| Compound | Symmetry | Theory | Result |
|---|---|---|---|
| Ti4PbSiN2 | P2/m | WC | density of electronic states g(E) within roughly 0.2 eV on either side of the Fermi level 0.751 states/eV per atom |
| YGa | Cmcm | LDA (VWN) | density of electronic states g(E) within roughly 0.2 eV on either side of the Fermi level 0.885 states/eV per atom; average Fermi velocity 2.847 10⁵ m/s |
| Ca2YO3 | P-3m1 | LDA | density of electronic states g(E) within roughly 0.2 eV on either side of the Fermi level 0.175 states/eV per atom |
| PdAgZnAl | F-43m | r²SCAN+SOC | density of electronic states g(E) within roughly 0.2 eV on either side of the Fermi level 0.262 states/eV per atom; average Fermi velocity 12.68 10⁵ m/s |